DFT results

Compound & Space group & Theory & Remark & Result \\
\hline
RbPrO2 & R-3m & HSE06 & 4f levels left out & theoretical energy gap 4.79 eV \\
InNdBa₂S₅ & Cmc2₁ & r2SCAN+rVV10 shifted to the HSE06 gap & 4f levels left out & theoretical E_onset − Eg 0.14 eV; lowest photon energy with direct absorption coefficient α_dir ≥ 10 μm⁻¹ 3.70 eV; α at 589 nm (direct transitions only) 0.00 per μm; theoretical maximum power conversion efficiency of a 0.5 μm thick solar cell from direct absorption 8.7 % \\